Computed values

When triclinic Cu2BaGeSeS3 [P1] is calculated with r2SCAN + spin-orbit coupling (remark: The undoped crystal's own electrons and holes change the coefficient by 10 μV/K or more up to 10¹⁸ per cm³ at 900 K, and the second set's often at heavier doping and lower temperature too. Those values hang on the gap, and on giving electrons and holes the same relaxation time. r2SCAN usually makes a gap too narrow. HSE06 gives these bands a gap of 1.60 eV), the undoped conductivity over relaxation time (600 K) is 0.0014 ×10¹⁸ per Ω m s and the undoped conductivity over relaxation time (900 K) is 0.033 ×10¹⁸ per Ω m s. We ran HSE06 + spin-orbit coupling on β-SnS and found that its undoped conductivity over relaxation time (c, 300 K) is 5.6e-05 ×10¹⁸ per Ω m s, its undoped conductivity over relaxation time (c, 600 K) is 0.030 ×10¹⁸ per Ω m s and its undoped conductivity over relaxation time (c, 900 K) is 0.32 ×10¹⁸ per Ω m s. We ran r2SCAN + spin-orbit coupling on tetragonal BiMgSrF [P4/nmm] (remark: The undoped crystal's own electrons and holes change the coefficient by 10 μV/K or more up to 10¹⁸ per cm³ at 900 K, and the second set's often at heavier doping and lower temperature too. Those values hang on the gap, and on giving electrons and holes the same relaxation time. r2SCAN usually makes a gap too narrow. HSE06 gives these bands a gap of 0.78 eV) and found that its undoped conductivity over relaxation time (a, 600 K) is 0.0047 ×10¹⁸ per Ω m s, its undoped conductivity over relaxation time (a, 900 K) is 0.094 ×10¹⁸ per Ω m s, its undoped conductivity over relaxation time (c, 600 K) is 0.00071 ×10¹⁸ per Ω m s and its undoped conductivity over relaxation time (c, 900 K) is 0.018 ×10¹⁸ per Ω m s. When rhombohedral ordered Sn0.75Ge0.25Te [R3m] is calculated with r2SCAN + spin-orbit coupling (remark: The undoped crystal's own electrons and holes change the coefficient by 10 μV/K or more up to 10¹⁸ per cm³ at 300 K, up to 10¹⁹ at 600 K and up to 10¹⁹ at 900 K, and the second set's often at heavier doping and lower temperature too. Those values hang on the gap, and on giving electrons and holes the same relaxation time. r2SCAN usually makes a gap too narrow. HSE06 gives these bands a gap of 0.17 eV), the undoped conductivity over relaxation time (300 K) is 0.10 ×10¹⁸ per Ω m s, the undoped conductivity over relaxation time (600 K) is 0.84 ×10¹⁸ per Ω m s and the undoped conductivity over relaxation time (900 K) is 2.8 ×10¹⁸ per Ω m s. When monoclinic AgO is calculated with r2SCAN + spin-orbit coupling (remark: The undoped crystal's own electrons and holes change the coefficient by 10 μV/K or more up to 10¹⁹ per cm³ at 300 K, up to 10²⁰ at 600 K and up to 10²¹ at 900 K, and the second set's often at heavier doping and lower temperature too. Those values, of which some even have their sign reversed, hang on the gap, and on giving electrons and holes the same relaxation time. r2SCAN usually makes a gap too narrow. HSE06 gives these bands a gap of 0.84 eV), the undoped conductivity over relaxation time (best conducting, 300 K) is 0.46 ×10¹⁸ per Ω m s, the undoped conductivity over relaxation time (best conducting, 600 K) is 6.5 ×10¹⁸ per Ω m s, the undoped conductivity over relaxation time (best conducting, 900 K) is 19 ×10¹⁸ per Ω m s, the undoped conductivity over relaxation time (second, 300 K) is 0.19 ×10¹⁸ per Ω m s, the undoped conductivity over relaxation time (second, 600 K) is 2.6 ×10¹⁸ per Ω m s and the undoped conductivity over relaxation time (second, 900 K) is 7.9 ×10¹⁸ per Ω m s. We ran HSE06 + spin-orbit coupling on In6Se7 [P21/m] and found that its undoped conductivity over relaxation time (third, 300 K) is 0.0017 ×10¹⁸ per Ω m s, its undoped conductivity over relaxation time (third, 600 K) is 0.086 ×10¹⁸ per Ω m s and its undoped conductivity over relaxation time (third, 900 K) is 0.43 ×10¹⁸ per Ω m s. We ran r2SCAN + spin-orbit coupling on monoclinic TiK2S3 [C2/c] and found that its undoped conductivity over relaxation time (900 K) is 0.0022 ×10¹⁸ per Ω m s. We ran HSE06 + spin-orbit coupling on CdZnSe2 [R3m] and found that its undoped conductivity over relaxation time (a, 900 K) is 0.00022 ×10¹⁸ per Ω m s and its undoped conductivity over relaxation time (c, 900 K) is 0.00019 ×10¹⁸ per Ω m s. When antimonselite (Sb2Se3) is calculated with r2SCAN + spin-orbit coupling (remark: The undoped crystal's own electrons and holes change the coefficient by 10 μV/K or more up to 10¹⁸ per cm³ at 900 K, and the second set's often at heavier doping and lower temperature too. Those values hang on the gap, and on giving electrons and holes the same relaxation time. r2SCAN usually makes a gap too narrow. HSE06 gives these bands a gap of 1.31 eV), the undoped conductivity over relaxation time (600 K) is 0.00056 ×10¹⁸ per Ω m s and the undoped conductivity over relaxation time (900 K) is 0.026 ×10¹⁸ per Ω m s. We ran r2SCAN + spin-orbit coupling on orthorhombic ZrP2 [Pnma] (remark: The undoped crystal's own electrons and holes change the coefficient by 10 μV/K or more up to 10²¹ per cm³ at 300 K, up to 10²¹ at 600 K and up to 10²¹ at 900 K, and the second set's often at heavier doping and lower temperature too. Those values, of which some even have their sign reversed, hang on the overlap, and on giving electrons and holes the same relaxation time. r2SCAN can close a real gap. HSE06 gives these bands no gap) and found that its undoped conductivity over relaxation time (300 K) is 100 ×10¹⁸ per Ω m s, its undoped conductivity over relaxation time (600 K) is 100 ×10¹⁸ per Ω m s and its undoped conductivity over relaxation time (900 K) is 100 ×10¹⁸ per Ω m s. We ran r2SCAN + spin-orbit coupling on monoclinic GaZnCuSe3 [Cm] (remark: The undoped crystal's own electrons and holes change the coefficient by 10 μV/K or more up to 10¹⁸ per cm³ at 600 K and up to 10¹⁹ at 900 K, and the second set's often at heavier doping and lower temperature too. Those values, of which some even have their sign reversed, hang on the gap, and on giving electrons and holes the same relaxation time. r2SCAN usually makes a gap too narrow. HSE06 gives these bands a gap of 1.17 eV) and found that its undoped conductivity over relaxation time (third, 300 K) is 0.00042 ×10¹⁸ per Ω m s, its undoped conductivity over relaxation time (third, 600 K) is 0.065 ×10¹⁸ per Ω m s and its undoped conductivity over relaxation time (third, 900 K) is 0.40 ×10¹⁸ per Ω m s. We ran r2SCAN + spin-orbit coupling on rhombohedral NbCu3Te3Se [R3m] (remark: The undoped crystal's own electrons and holes change the coefficient by 10 μV/K or more up to 10¹⁸ per cm³ at 900 K, and the second set's often at heavier doping and lower temperature too. Those values hang on the gap, and on giving electrons and holes the same relaxation time. r2SCAN usually makes a gap too narrow. HSE06 gives these bands a gap of 1.40 eV) and found that its undoped conductivity over relaxation time (a, 600 K) is 0.00047 ×10¹⁸ per Ω m s, its undoped conductivity over relaxation time (a, 900 K) is 0.020 ×10¹⁸ per Ω m s, its undoped conductivity over relaxation time (c, 600 K) is 0.00035 ×10¹⁸ per Ω m s and its undoped conductivity over relaxation time (c, 900 K) is 0.017 ×10¹⁸ per Ω m s. When hexagonal ordered Sr0.5Ca0.5As [P-62m] is calculated with HSE06 + spin-orbit coupling, the undoped conductivity over relaxation time (300 K) is 5.5e-05 ×10¹⁸ per Ω m s, the undoped conductivity over relaxation time (600 K) is 0.041 ×10¹⁸ per Ω m s and the undoped conductivity over relaxation time (900 K) is 0.47 ×10¹⁸ per Ω m s. We ran r2SCAN + spin-orbit coupling on C5H4Cl2Cu3N3 [P21/m] (remark: The undoped crystal's own electrons and holes change the coefficient by 10 μV/K or more up to 10¹⁸ per cm³ at 600 K and up to 10²⁰ at 900 K, and the second set's often at heavier doping and lower temperature too. Those values, of which some even have their sign reversed, hang on the gap, and on giving electrons and holes the same relaxation time. r2SCAN usually makes a gap too narrow. HSE06 gives these bands a gap of 2.11 eV; The holes are so heavy that they may hop rather than move in bands, which the calculation assumes) and found that its undoped conductivity over relaxation time (600 K) is 0.0016 ×10¹⁸ per Ω m s and its undoped conductivity over relaxation time (900 K) is 0.038 ×10¹⁸ per Ω m s. We ran r2SCAN + spin-orbit coupling on tetragonal BeRh5Mg2B2 [P4/mbm] (remark: The undoped crystal's own electrons and holes change the coefficient by 10 μV/K or more up to 10²¹ per cm³ at 300 K, up to 10²¹ at 600 K and up to 10²¹ at 900 K, and the second set's often at heavier doping and lower temperature too. Those values hang on the overlap, and on giving electrons and holes the same relaxation time. r2SCAN can close a real gap) and found that its undoped conductivity over relaxation time (300 K) is 460 ×10¹⁸ per Ω m s, its undoped conductivity over relaxation time (600 K) is 450 ×10¹⁸ per Ω m s and its undoped conductivity over relaxation time (900 K) is 450 ×10¹⁸ per Ω m s. We ran r2SCAN + spin-orbit coupling on Ca4Ni3C5 [C2/m] (remark: The undoped crystal's own electrons and holes change the coefficient by 10 μV/K or more up to 10²¹ per cm³ at 300 K, up to 10²¹ at 600 K and up to 10²¹ at 900 K, and the second set's often at heavier doping and lower temperature too. Those values, of which some even have their sign reversed, hang on the overlap, and on giving electrons and holes the same relaxation time. r2SCAN can close a real gap. HSE06 gives these bands no gap) and found that its undoped conductivity over relaxation time (300 K) is 54 ×10¹⁸ per Ω m s, its undoped conductivity over relaxation time (600 K) is 55 ×10¹⁸ per Ω m s and its undoped conductivity over relaxation time (900 K) is 55 ×10¹⁸ per Ω m s. We ran HSE06 + spin-orbit coupling on hexagonal CrBa3N3 [P6_3/m] and found that its undoped conductivity over relaxation time (a, 300 K) is 2.0 ×10¹⁸ per Ω m s, its undoped conductivity over relaxation time (a, 600 K) is 2.0 ×10¹⁸ per Ω m s, its undoped conductivity over relaxation time (a, 900 K) is 2.1 ×10¹⁸ per Ω m s, its undoped conductivity over relaxation time (c, 300 K) is 99 ×10¹⁸ per Ω m s, its undoped conductivity over relaxation time (c, 600 K) is 100 ×10¹⁸ per Ω m s and its undoped conductivity over relaxation time (c, 900 K) is 100 ×10¹⁸ per Ω m s. We ran HSE06 + spin-orbit coupling on MoNiP2 [P63/mmc] and found that its undoped conductivity over relaxation time (a, 300 K) is 210 ×10¹⁸ per Ω m s, its undoped conductivity over relaxation time (a, 600 K) is 210 ×10¹⁸ per Ω m s, its undoped conductivity over relaxation time (a, 900 K) is 220 ×10¹⁸ per Ω m s, its undoped conductivity over relaxation time (c, 300 K) is 260 ×10¹⁸ per Ω m s, its undoped conductivity over relaxation time (c, 600 K) is 260 ×10¹⁸ per Ω m s and its undoped conductivity over relaxation time (c, 900 K) is 260 ×10¹⁸ per Ω m s. We ran HSE06 + spin-orbit coupling on Cd2Sn2AsP3 [C2] and found that its undoped conductivity over relaxation time (600 K) is 0.00018 ×10¹⁸ per Ω m s and its undoped conductivity over relaxation time (900 K) is 0.0093 ×10¹⁸ per Ω m s. We ran r2SCAN + spin-orbit coupling on rhombohedral InBiTe2 [R3m] (remark: The undoped crystal's own electrons and holes change the coefficient by 10 μV/K or more up to 10²⁰ per cm³ at 300 K, up to 10²⁰ at 600 K and up to 10²⁰ at 900 K, and the second set's often at heavier doping and lower temperature too. Those values hang on the overlap, and on giving electrons and holes the same relaxation time. r2SCAN can close a real gap. HSE06 gives these bands no gap) and found that its undoped conductivity over relaxation time (300 K) is 13 ×10¹⁸ per Ω m s, its undoped conductivity over relaxation time (600 K) is 18 ×10¹⁸ per Ω m s and its undoped conductivity over relaxation time (900 K) is 27 ×10¹⁸ per Ω m s. We ran r2SCAN + spin-orbit coupling on ErAlGe [Cmcm] (remark: The undoped crystal's own electrons and holes change the coefficient by 10 μV/K or more up to 10²¹ per cm³ at 300 K, up to 10²¹ at 600 K and up to 10²¹ at 900 K, and the second set's often at heavier doping and lower temperature too. Those values hang on the overlap, and on giving electrons and holes the same relaxation time. r2SCAN can close a real gap) and found that its undoped conductivity over relaxation time (c, 300 K) is 370 ×10¹⁸ per Ω m s, its undoped conductivity over relaxation time (c, 600 K) is 370 ×10¹⁸ per Ω m s and its undoped conductivity over relaxation time (c, 900 K) is 370 ×10¹⁸ per Ω m s. We ran r2SCAN + spin-orbit coupling on triclinic CaP3 [P-1] (remark: The undoped crystal's own electrons and holes change the coefficient by 10 μV/K or more up to 10¹⁹ per cm³ at 300 K, up to 10²⁰ at 600 K and up to 10²⁰ at 900 K, and the second set's often at heavier doping and lower temperature too. Those values, of which some even have their sign reversed, hang on the gap, and on giving electrons and holes the same relaxation time. r2SCAN usually makes a gap too narrow. HSE06 gives these bands a gap of 0.33 eV) and found that its undoped conductivity over relaxation time (300 K) is 0.79 ×10¹⁸ per Ω m s, its undoped conductivity over relaxation time (600 K) is 2.2 ×10¹⁸ per Ω m s and its undoped conductivity over relaxation time (900 K) is 4.1 ×10¹⁸ per Ω m s. When monoclinic NbOI3 [C2] is calculated with HSE06 + spin-orbit coupling, the undoped conductivity over relaxation time (best conducting, 900 K) is 0.0047 ×10¹⁸ per Ω m s, the undoped conductivity over relaxation time (second, 900 K) is 0.0010 ×10¹⁸ per Ω m s and the undoped conductivity over relaxation time (third, 900 K) is 0.00051 ×10¹⁸ per Ω m s. When rhombohedral In3Bi3S8 [R-3m] is calculated with HSE06 + spin-orbit coupling, the undoped conductivity over relaxation time (a, 300 K) is 200 ×10¹⁸ per Ω m s, the undoped conductivity over relaxation time (a, 600 K) is 200 ×10¹⁸ per Ω m s, the undoped conductivity over relaxation time (a, 900 K) is 200 ×10¹⁸ per Ω m s, the undoped conductivity over relaxation time (c, 300 K) is 120 ×10¹⁸ per Ω m s, the undoped conductivity over relaxation time (c, 600 K) is 120 ×10¹⁸ per Ω m s and the undoped conductivity over relaxation time (c, 900 K) is 120 ×10¹⁸ per Ω m s.